Simulation summary

* PbSnAt4 [P2/m]: r2SCAN+rVV10 shifted to the HSE06 gap n(0) 2.86, ion-clamped dielectric constant 8.16, n(589 nm) 3.36, birefringence Δn at long wavelengths 0.009, refractive-index anisotropy at 589 nm 0.055, lowest photon energy with direct absorption coefficient α_dir ≥ 1 μm⁻¹ 2.12 eV